DFT results

[r2SCAN+rVV10] CaSc2Te4 [Cmcm, #63]: Bader partial charge averaged over Ca sites = 1.48 e, Bader partial charge averaged over Sc sites = 1.70 e, Bader partial charge averaged over Te sites = -1.22 e